Calculations on a (010) slab of AgGaMgSe3 (Cc) with r2SCAN+rVV10 yield a surface ionization energy of 5.8 eV. Calculations on a (001) slab of K2HgCl4·H2O (Pbam) (outermost layer 2 H, subsurface 2 Cl, from the bulk band edges) with HSE06 hybrid DFT yield a surface ionization energy of 7.4 eV. With r2SCAN meta-GGA, we obtain for a (131) slab of Mg2N3Ta (C2/m) (outermost layer Mg2N3Ta, subsurface Mg2N3Ta, from the bulk band edges) a surface ionization energy of 4.5 eV. Calculations on a (01-11) slab of BiMg3Sb (P3m1) (outermost layer Bi, subsurface Mg, from the bulk band edges) with HSE06 hybrid DFT yield a surface ionization energy of 4.8 eV. With HSE06 hybrid DFT, we obtain for a (11-1) slab of Mn3O8Zn3 (C2/m) (outermost layer Zn, subsurface 2 O, from the bulk band edges) a surface ionization energy of 4.9 eV. Calculations on a (10-12) slab of BiO6Ru2 (P-31m) (outermost layer O, subsurface Ru, from the bulk band edges) with HSE06 hybrid DFT yield a surface ionization energy of 6.4 eV. With r2SCAN meta-GGA, we obtain for a (10-11) slab of hexagonal barium aluminate (P63) (outermost layer O, subsurface 2 O, from the bulk band edges) a surface ionization energy of 6.2 eV. With r2SCAN meta-GGA, we obtain for the (110) surface of clinopyroxene CaZnGe2O6 (C2/c) (ending in GeO2 over O, from the bulk band edges) a surface ionization energy of 8.1 eV. Calculations on a (100) slab of BiO4Sc (Cmmm) (outermost layer O, subsurface BiScO2, from the bulk band edges) with r2SCAN meta-GGA yield a surface ionization energy of 7.7 eV. With r2SCAN meta-GGA, we obtain for a (001) slab of B3O9RbZn4 (P2/c) (outermost layer half a layer of RbBO, subsurface O, from the bulk band edges) a surface ionization energy of 5.5 eV. Calculations on the (11-2) surface of CaTiF5 (C2/c) (ending in F over F and F, from the bulk band edges) with r2SCAN+U yield a surface ionization energy of 5.4 eV. With r2SCAN meta-GGA, we obtain for a (0001) slab of LiN2Nb (R-3m) a surface ionization energy of 3.4 eV. With r2SCAN meta-GGA, we obtain for a (10-11) slab of AgLaO2 (P63/mmc) (outermost layer half a layer of La, subsurface O, from the bulk band edges) a surface ionization energy of 4.1 eV. Calculations on a (100) slab of anhydrite (calcium sulfate) with r2SCAN meta-GGA yield a surface ionization energy of 7.8 eV. Calculations on a (110) slab of Co2K6O5 (P42/mnm) (outermost layer K, subsurface K6Co2O6, from the bulk band edges) with HSE06 hybrid DFT yield a surface ionization energy of 2.7 eV. Calculations on a (100) slab of La2O4Sr (Fd-3m) (outermost layer half a layer of Sr, subsurface 2 O, from the bulk band edges) with HSE06 hybrid DFT yield a surface ionization energy of 5.4 eV. With r2SCAN meta-GGA, we obtain for a (10-14) slab of AlB2O6Sc (R-3) a surface ionization energy of 7.3 eV. Calculations on the (011) surface of CsBi2Br7 (P-1) (ending in 2 Br over CsBr, from the bulk band edges) with HSE06 hybrid DFT yield a surface ionization energy of 7.2 eV. Calculations on a (010) slab of Ba4Sb2Se11Si (Cmc21) (outermost layer Se, subsurface Se, from the bulk band edges) with HSE06 hybrid DFT yield a surface ionization energy of 5.2 eV. Calculations on a (10-11) slab of hexagonal sodium bismuthide (P63/mmc) (outermost layer Na, subsurface 2 Na, from the bulk band edges) with HSE06 hybrid DFT yield a surface ionization energy of 3.0 eV. With HSE06 hybrid DFT, we obtain for a (110) slab of Cu2HgS4Si (Pmn21) (outermost layer HgS, subsurface CuS, from the bulk band edges) a surface ionization energy of 5.6 eV. With HSE06 hybrid DFT, we obtain for the (001) surface of α-YSF (P4/nmm) (ending in S over Y, from the bulk band edges) a surface ionization energy of 7.2 eV. With r2SCAN+rVV10, we obtain for a (201) slab of arsenic triselenide (As2Se3) (Pnma) (outermost layer Se, subsurface As3Se3, from the bulk band edges) a surface ionization energy of 5.4 eV. With r2SCAN meta-GGA, we obtain for the (010) surface of NaMgF3 (Pnma) (ending in NaF over F, from the bulk band edges) a surface ionization energy of 8.1 eV.